{"compound": "Zr8C2N3", "space_group": "C2/m", "method": "phonons alone in r2SCAN, at 300 K", "electron MFP at room temperature from r²SCAN [nm]": 3.7}
{"compound": "ZnAl6Si2", "space_group": "C2/m", "method": "phonons alone in r2SCAN, at 300 K", "electron MFP at room temperature from r²SCAN [nm]": 9.3}
{"compound": "TiSc8N6", "space_group": "R-3", "method": "phonons alone in r2SCAN, at 300 K", "electron MFP at room temperature from r²SCAN [nm]": 7.4}
{"compound": "Al8Co2KSi", "space_group": "Cmmm", "method": "phonons alone in r2SCAN, at 300 K", "electron MFP at room temperature from r²SCAN [nm]": 29.8}